DFT results

When the junction between KTaO₃ and Ba₀.₅Sr₀.₅Sn₀.₅Ti₀.₅O₃, (001) orientation, at the in-plane lattice constant of KTaO₃ is calculated with a dielectric-dependent hybrid with spin–orbit coupling, the hole barrier from the first layer into the second is 0.012 eV, the calculated first layer's gap is 3.775 eV and the calculated second layer's gap is 5.162 eV.
When the junction between CaSnO₃ and AgNbO₃, (001) orientation, at the in-plane lattice constant of LaAl₀.₅Sc₀.₅O₃ is calculated with a dielectric-dependent hybrid with spin–orbit coupling, the hole barrier from the first layer into the second is -1.58 eV, the calculated first layer's gap is 5.12 eV and the calculated second layer's gap is 2.25 eV.
We ran a dielectric-dependent hybrid with spin–orbit coupling on the junction between PbZrO₃ and Sr₀.₅Pb₀.₅ZrO₃, (001) orientation, at the in-plane lattice constant of Ba₀.₅Pb₀.₅Zr₀.₅Sn₀.₅O₃ and found that its hole barrier from the first layer into the second is -0.021 eV, its calculated first layer's gap is 3.485 eV and its calculated second layer's gap is 4.340 eV.
We ran a dielectric-dependent hybrid with spin–orbit coupling on the junction between PbHfO₃ and Ba₀.₅Pb₀.₅SnO₃, (001) orientation, at the in-plane lattice constant of SrZr₀.₅Sn₀.₅O₃ and found that its hole barrier from the first layer into the second is 0.803 eV, its calculated first layer's gap is 3.563 eV and its calculated second layer's gap is 3.053 eV.
When the junction between SrZr₀.₇₅Hf₀.₂₅O₃ and Ba₀.₅Ca₀.₅ZrO₃, (001) orientation, at the in-plane lattice constant of Ca₀.₅Pb₀.₅HfO₃ is calculated with a dielectric-dependent hybrid with spin–orbit coupling, the hole barrier from the first layer into the second is 0.0271 eV, the calculated first layer's gap is 6.01 eV and the calculated second layer's gap is 5.54 eV.
We ran a dielectric-dependent hybrid with spin–orbit coupling on the junction between BaZrO₃ and SrZrO₃, (001) orientation, at the in-plane lattice constant of BaZrO₃ and found that its hole barrier from the first layer into the second is 0.185 eV, its calculated first layer's gap is 5.163 eV and its calculated second layer's gap is 5.772 eV.
We ran a dielectric-dependent hybrid with spin–orbit coupling on the junction between β-(In0.125Ga0.875)2O3 and β-(Al0.125Ga0.875)2O3, (001) orientation, at the in-plane lattice constant of β-(In0.125Ga0.875)2O3 (remark: this method failed a lab check: barrier for holes) and found that its hole barrier from the first layer into the second is -0.065 eV.
When the junction between Sr₀.₅Pb₀.₅Zr₀.₅Sn₀.₅O₃ and PbHfO₃, (001) orientation, at the in-plane lattice constant of PbHfO₃ is calculated with a dielectric-dependent hybrid with spin–orbit coupling, the hole barrier from the first layer into the second is -0.196 eV, the calculated first layer's gap is 4.48 eV and the calculated second layer's gap is 3.48 eV.
When the junction between Ge and GaAsP (P content 62.5%), (110) orientation, at the in-plane lattice constant of GaAs is calculated with HSE06 with spin–orbit coupling, the hole barrier from the first layer into the second is 0.757 eV, the calculated first layer's gap is 0.711 eV and the calculated second layer's gap is 1.69 eV.
When the junction between β-Al₁.₅In₀.₂₅Ga₀.₂₅O₃ and β-(Al₀.₃₇₅Ga₀.₆₂₅)₂O₃, (010) orientation, at the in-plane lattice constant of β-Ga₂O₃ is calculated with a dielectric-dependent hybrid with spin–orbit coupling (remark: this method failed a lab check: barrier for holes), the hole barrier from the first layer into the second is -0.197 eV.
When β-Al0.75In0.5Ga0.75O3/β-Al1.25In0.25Ga0.5O3 on β-Ga2O3(−201) is calculated with a dielectric-dependent hybrid with spin–orbit coupling (remark: this method failed a lab check: barrier for holes), the hole barrier from the first layer into the second is 0.439 eV.
When the junction between AlPSb (Sb content 50%) and HgMgSe (Hg content 37.5%), (110) orientation, at the in-plane lattice constant of InP is calculated with HSE06 with spin–orbit coupling, the hole barrier from the first layer into the second is 0.949 eV, the calculated first layer's gap is 1.453 eV and the calculated second layer's gap is 1.684 eV.